GaAl3Ta2Sc2Si4 (C2, monoclinic) by PBE → unit cell volume 398.6 Å³, number of formula units Z 2
Cs8Ga11Cl (R-3c) by r2SCAN → cell volume V (hexagonal axes) 4412 Å³, number of atoms in the cell 120
V2NbTa3N6 (P-6, hexagonal) by PET-OMAD-S (machine-learned potential) → unit-cell volume 126.4 Å³, number of atoms in the cell 12
VTi3C4 (I4/mmm) by r2SCAN+SOC → cell volume 156.7 Å³, number of atoms in the cell 16
D022 Pt3Ta (I4/mmm, tetragonal) by PBEsol → volume of the unit cell (Z = 2) 123.0 Å³
stranskiite (Zn2CuAs2O8) by r2SCAN → unit cell volume 155.8 Å³, number of atoms in the cell 13, volume per atom 11.99 Å³
AuAcTeO6 (P312, trigonal) by mBEEF → conventional cell volume (Z = 1) 136.4 Å³
chalcopyrite AgAlS2 (I-42d) by LDA → conventional cell volume 321.5 Å³, number of atoms in the cell 16
ordered InP0.6As0.4 (R3m, rhombohedral) by PET-OMat-S+D3(BJ) (machine-learned potential) → cell volume V (hexagonal axes) 802.2 Å³, number of atoms in the cell 30
BaAs2Te2Se6 (P-1, triclinic) by PBEsol → volume of the conventional unit cell 322.0 Å³, number of atoms in the cell 11, volume per atom 29.27 Å³
Bi5SbSe3Te6 (Cm, monoclinic) by PET-OMAD-S+D3(BJ) (machine-learned potential) → conventional cell volume (30 atoms) 889.5 Å³
CoRh3Li4O8 (P-1, triclinic) by PBE+U → unit-cell volume 153.4 Å³, number of atoms in the cell 16, volume per atom 9.590 Å³
Ba3Y (P-6m2) by r2SCAN → conventional cell volume 207.8 Å³, number of atoms in the cell 4
4Hb-tantalum diselenide (P63/mmc, hexagonal) by r2SCAN+rVV10 → cell volume (12 atoms) 264.4 Å³
AlCuIrZr (P42/mmc, tetragonal) by r2SCAN → volume of the unit cell (8 atoms) 124.7 Å³
AcLaB4C2 (R-3m, rhombohedral) by r2SCAN → unit cell volume (hexagonal axes) 972.0 Å³, number of atoms in the cell 72
ordered Mg0.5Zn0.5O (R-3m, rhombohedral) by revPBE → volume of the conventional unit cell (hexagonal axes) 121.3 Å³, number of atoms in the cell 12
Pt3Pd2La (P6/mmm, hexagonal) by r2SCAN → unit cell volume 111.0 Å³, number of atoms in the cell 6
AgPtB2F8 (P-3m1, trigonal) by PBEsol → conventional cell volume 171.0 Å³, number of atoms in the cell 12
BaCoPO4F (P212121, orthorhombic) by r2SCAN+U+rVV10 → volume of the conventional unit cell (32 atoms) 415.7 Å³, volume per atom 12.99 Å³
Hf3BSe3 (P21/m, monoclinic) by r2SCAN → cell volume V 281.5 Å³, number of formula units Z 2, volume per atom 20.11 Å³
CaMn2Bi2 (P21/m) by r2SCAN (remark: not the ground state; doubtful) → volume of the unit cell 261.4 Å³, number of atoms in the cell 10
WNbS4 (C2/m, monoclinic) by BEEF-vdW → unit cell volume (Z = 2) 240.7 Å³
Zn3P2 (zinc phosphide) (Pn-3m, cubic) by r2SCAN → conventional cell volume 180.1 Å³, number of formula units Z 2
BaSrNi2O6 (Fm-3m) by TM (remark: doubtful) → unit cell volume 459.9 Å³, number of atoms in the cell 40, volume per atom 11.50 Å³
Ge2BiSbS5 (R3m, rhombohedral) by r2SCAN+rVV10 → unit cell volume (hexagonal axes, Z = 3) 631.7 Å³
NiLi2F6 (P-31m, trigonal) by r2SCAN+U → unit cell volume (Z = 1) 84.78 Å³, volume per atom 9.420 Å³
FeC6Ge2N6 (P-3) by r2SCAN+rVV10 (remark: doubtful: the cell's symmetry or starting geometry may have kept it from a lower structure) → cell volume V 234.1 Å³, number of atoms in the cell 15, volume per atom 15.61 Å³
MnCuNa2F7 (Imma, orthorhombic) by PBE+U → cell volume 584.3 Å³, number of atoms in the cell 44
Au4LaSb (F-43m, cubic) by mBEEF → cell volume (Z = 4) 505.2 Å³
ordered GeI0.75Br1.25 (Cm, monoclinic) by LDA → unit-cell volume (24 atoms) 716.1 Å³
MnSr2TeO6 (C2/m, monoclinic) by PET-OMat-S (machine-learned potential) → volume of the unit cell 270.6 Å³, number of formula units Z 2, volume per atom 13.53 Å³